We ran HSE06 on a pair made of hafnium on the zirconium site and hafnium on the zirconium site in monoclinic ZrO2 (remark: shallow levels aren't counted) and found that its only thermodynamically stable charge state is 0 e.

We ran HSE06 on Be on Ga's site next to Mg on Ga's site in zinc-blende GaAs (space group F-43m) (remark: shallow levels aren't counted) and found that its only thermodynamically stable charge state is -2 e.

When interstitial H next to interstitial H in zinc-blende AlAs (space group F-43m) is calculated with HSE06 (remark: shallow levels aren't counted), the only thermodynamically stable charge state is 0 e.

We ran HSE06 on a pair made of the hydrogen interstitial and zirconium on the indium site in c-In2O3 (remark: shallow levels aren't counted) and found that its only thermodynamically stable charge state is 2 e.